PET-OMat-S (machine-learned potential) run on BaSr2Ti3O9 [P4/mmm, No. 123] finished: cell volume V = 188.2 Å³, number of atoms in the cell = 15, volume per atom = 12.55 Å³